compound, symmetry, functional, colour CIELAB (L*), colour CIELAB (a*), colour CIELAB (b*), colour CIELAB (C*)
Tl4Se2S, "Cmcm, #63", r2SCAN+rVV10, 63, 2, 1, 2
Cu5Pd4As, "C2/m, #12", r²SCAN, 82, 1, 6, 6
Ir5Rh7, "Cmmm, #65", r²SCAN, 92, -1, 2, 2
Co5Fe3, "Im-3m, #229", r²SCAN, 77, 0.00, 0.00, 0.00
RhSc2, "Fd-3m, #227", r²SCAN, 80, -5, 4, 7
Rh2CoLaB, "P4/mmm, #123", r²SCAN, 79, -2, 6, 6
Mo6W3VNb2, "Immm, #71", r²SCAN, 81, 2, 0.00, 2
AlPd12Y4, "Im-3m, #229", r²SCAN, 80, -2, 1, 2
cubic Laves phase Mn2U, -, r²SCAN, 82, 2, 2, 3
In3Ni4La2, "Cmce, #64", r²SCAN, 76, 0.00, 0.00, 1
Cu8Pd3Ca, "P3m1, #156", r²SCAN, 83, 0.00, 4, 4
Ga2InAg, "P21/m, #11", r²SCAN, 90, -1, -1, 1